DFT results

Ta-Pd-Pt compound Ta₁₀PdPt (C2/m) by r²SCAN -> density of states within about 0.4 eV of the Fermi level 0.823 states/eV per atom, highest zone-centre vibration of the computed cell 183.5 cm⁻¹
Nb₄N₅ (niobium nitride) (I4/m), -1.6% biaxial strain in the (001) plane by PET-MAD-S 1.6 (machine-learned potential) -> lowest optical phonon at the zone centre (negative if imaginary) 136.1 cm⁻¹
Be2GeSiAs4 (I-4), Ce on Ge's site by r²SCAN with HSE06 band edges -> transition level above valence band (0/-1) 0.69 eV, transition level below conduction band (0/-1) 0.57 eV
CoThCl6 (P21/c) by r²SCAN+U -> volume 27 Å³/atom
body-centered tetragonal indium(101)/trigonal dititanium oxide (0001), fit 3 by r²SCAN+rVV10 -> work of separation 2.50 J/m², shortest distance across 2.78 Å, contact potential -0.849 eV
Tl₂MnBr₂Cl₂ (C2/m) by r²SCAN+U+rVV10 -> energy above hull 48 meV/atom, density 5.63 g/cm³, formation energy with spin-orbit coupling -1.154 eV/atom
Sr-Ca-Sn compound SrCaSn (Pnma) by r²SCAN -> hole mass (along a) 0.24 m_e, hole mass (along b) 1.7 m_e, hole mass (along c) 2.2 m_e
CaAuMnSi2 (I-4m2) by N12 -> magnetic moment 0.5 μB/atom
CuMn₂Cr₂VS₈ (Imm2), (110) surface plane by r²SCAN -> surface energy 0.5 J/m2
hexagonal perovskite NaBa₃Ru₂O₉ by r²SCAN -> colour CIELAB (L*) 53, colour CIELAB (a*) -9, colour CIELAB (b*) -5, colour CIELAB (C*) 10
non-crystalline O₆₀Sc₄₀, Nᵢ center, mean over sites by r²SCAN (remark: the same calculation in HSE06 failed its lab check; a learned potential made the glass) -> transition level above valence band (-1/-3) 2.18 eV, transition level above valence band (+1/-3) 1.97 eV
MgSnF₄ (magnesium tin fluoride) (P-1), (001) surface plane, Sn termination above 2 F by r²SCAN -> outer atoms move out from slab middle (Sn) -0.20 Å